La$_2$TaN$_3$O in Immm by DFT (r2SCAN) -> unit cell volume (14 atoms) 207.9 Å³
CaAl2O4 in P21/m by DFT (r2SCAN) -> volume of the conventional unit cell 144.6 Å³, number of atoms in the cell 14
Hg$_2$Mg$_3$Te$_5$ (mercury magnesium telluride) in R3m by DFT (r2SCAN) -> unit cell volume (hexagonal axes) 1033 Å³, number of formula units Z 3
intermetallic La$_2$NiAg in P4/mmm by DFT (PBEsol) -> unit cell volume (Z = 1) 94.18 Å³, volume per atom 23.54 Å³